Calculated properties

BEEF-vdW run on Hg3Se2Br2 (C2/m) finished: volume of the conventional unit cell = 1842 Å³, number of atoms in the cell = 56